Calculated properties

crystal, space group, case, theory, result
GaGe2, I41/amd, "wavelength: 830, thickness: 10", r2SCAN, yellowness b* 1; chroma C* 12; share of sunlight that a flat surface absorbs 48 %; transmittance of daylight through a film 10 nm thick 58 %; width of the hyperbolic range of photon energy 0.00 eV; contrast of the reflectance between polarisations at 830 nm 14 points
fluorite-type CoSi2, -, "wavelength: 555, thickness: 200", PBEsol, yellowness b* -15; chroma C* 15; share of sunlight that a flat surface absorbs 43 %; transmittance of daylight through a film 200 nm thick 0.00 %; width of the hyperbolic range of photon energy 0.00 eV; contrast of the reflectance between polarisations at 555 nm 0 points